We ran r²SCAN on La2AgSi2 (space group C2/m) and found that its mean distance from Ag to its 3 nearest neighbours is 2.595 Å.